{"formula": "AuB", "sg": "P-3m1, No. 164", "xc": "LDA", "unit cell volume [Å³]": 48.32, "number of atoms in the cell": 4, "volume per atom [Å³]": 12.08}
{"formula": "cadmium (Cd)", "sg": "P-3m1, No. 164", "xc": "r2SCAN", "unit cell volume [Å³]": 115.2, "number of atoms in the cell": 5}
{"formula": "zinc-blende ZnSe", "xc": "r²SCANh", "volume of the conventional unit cell (Z = 4) [Å³]": 181.8}
{"formula": "3R-tantalum diselenide", "sg": "R3m, No. 160", "xc": "r²SCAN+rVV10", "unit cell volume (hexagonal axes, Z = 3) [Å³]": 201.0}
{"formula": "C49 hafnium disilicide", "xc": "MACE-MPA-0 (machine-learned potential)", "cell volume [Å³]": 193.5, "number of atoms in the cell": 12}
{"formula": "Cs2Li2HfTe4", "sg": "C2/m, No. 12", "xc": "r2SCAN", "cell volume V [Å³]": 606.2, "number of atoms in the cell": 18}
{"formula": "Cs2WS4", "sg": "P3m1", "xc": "r²SCAN+rVV10", "cell volume V [Å³]": 258.2, "number of atoms in the cell": 7}
{"formula": "K3NbWO7", "sg": "Cmc2_1, No. 36", "xc": "r2SCAN", "unit cell volume (48 atoms) [Å³]": 682.1}
{"formula": "Cs2TlCl5", "sg": "I4mm", "xc": "HSE06", "volume of the conventional unit cell (16 atoms) [Å³]": 618.0}
{"formula": "RbLiWO4", "sg": "I-4", "xc": "vdW-DF3-opt2", "volume of the conventional unit cell (14 atoms) [Å³]": 256.8, "volume per atom [Å³]": 18.34}
{"formula": "Co3Pt2Fe3", "sg": "R-3m", "xc": "HSE06", "unit cell volume (hexagonal axes, Z = 3) [Å³]": 319.2}
{"formula": "lithium zirconium chloride (Li2ZrCl6)", "sg": "R-3, No. 148", "xc": "LDA", "unit cell volume (hexagonal axes) [Å³]": 557.4, "number of formula units Z": 3}
{"formula": "β-tin nitride", "sg": "P6_3/m, No. 176", "xc": "PBEsol", "unit cell volume [Å³]": 230.7, "number of formula units Z": 2, "volume per atom [Å³]": 16.48}
{"formula": "titanium disulfide (TiS2)", "sg": "P-3m1, No. 164", "xc": "optB88-vdW", "cell volume (3 atoms) [Å³]": 57.81}
{"formula": "ordered AlP0.4As0.2Sb0.4", "sg": "I-4m2, No. 119", "xc": "PET-OMAD-S+D3(BJ) (machine-learned potential)", "volume of the conventional unit cell [Å³]": 468.4, "number of atoms in the cell": 20}
{"formula": "hexagonal-diamond germanium", "sg": "P6_3/mmc, No. 194", "xc": "PBEsol", "unit-cell volume [Å³]": 91.80, "number of atoms in the cell": 4}
{"formula": "HgAl2O4", "sg": "Fd-3m, No. 227", "xc": "r2SCAN", "unit-cell volume (56 atoms) [Å³]": 605.4, "volume per atom [Å³]": 10.81}
{"formula": "CuZn5", "sg": "Cm, No. 8", "xc": "r2SCAN", "volume of the unit cell (12 atoms) [Å³]": 161.3, "volume per atom [Å³]": 13.44}
{"formula": "Ag2HgSnS4", "sg": "I-42m, No. 121", "xc": "HSE06", "conventional cell volume (16 atoms) [Å³]": 398.2}
{"formula": "KDySiSe4", "sg": "P2_1, No. 4", "xc": "r²SCAN+rVV10", "cell volume V (14 atoms) [Å³]": 381.8}
{"formula": "MnCoPdNi", "sg": "Pmmm", "xc": "PET-OMat-S (machine-learned potential)", "volume of the unit cell [Å³]": 50.09, "number of formula units Z": 1}
{"formula": "Li2RhAl", "sg": "F-43m", "xc": "PET-MAD-S 1.6 (machine-learned potential)", "unit cell volume (Z = 4) [Å³]": 211.4}
{"formula": "Ge2Si", "sg": "P6_3/mmc, No. 194", "xc": "GFN1-xTB (tight binding)", "cell volume [Å³]": 106.6, "number of atoms in the cell": 6}
{"formula": "Mg7Li", "sg": "P-6m2, No. 187", "xc": "PET-OMAD-S (machine-learned potential)", "cell volume V [Å³]": 175.5, "number of formula units Z": 1}
{"formula": "Co3PdPtNi3", "sg": "Fmmm, No. 69", "xc": "PET-OMat-S (machine-learned potential)", "volume of the unit cell (Z = 8) [Å³]": 775.3}
{"formula": "Sn2SiGeSe6", "sg": "P21", "xc": "r²SCAN+rVV10", "volume of the conventional unit cell (20 atoms) [Å³]": 546.1, "volume per atom [Å³]": 27.31}
{"formula": "Ca3MnSi2O8", "sg": "C2/c, No. 15", "xc": "PBE+U", "volume of the conventional unit cell (56 atoms) [Å³]": 709.0}
{"formula": "Ta2MnFeIr2Al2", "sg": "P-4m2", "xc": "LDA", "cell volume [Å³]": 108.7, "number of atoms in the cell": 8}
{"formula": "LiPtPb", "sg": "P63/mmc", "xc": "r2SCAN", "volume of the unit cell (Z = 2) [Å³]": 113.5}
{"formula": "vacancy-ordered double perovskite cesium hexachloroplumbate(IV)", "xc": "PBEsol+D3(BJ)", "volume of the unit cell [Å³]": 1036, "number of atoms in the cell": 36, "volume per atom [Å³]": 28.78}
{"formula": "LaCuAuSn2", "sg": "I-4m2, No. 119", "xc": "PET-OMAD-S (machine-learned potential)", "volume of the unit cell (Z = 2) [Å³]": 226.2, "volume per atom [Å³]": 22.62}
{"formula": "Y3RuGe2", "sg": "Pnma, No. 62", "xc": "r2SCAN", "volume of the unit cell (Z = 4) [Å³]": 551.8, "volume per atom [Å³]": 22.99}